| formula | symmetry | method | remark | result |
|---|---|---|---|---|
| Ni2HfTiO6 | R3 | mBJ | another spin order may be lower | total spin moment 4.0 μB per formula unit |
| Heusler MnCo2Sb | - | revPBE | - | total spin moment per formula unit 6.00 μB |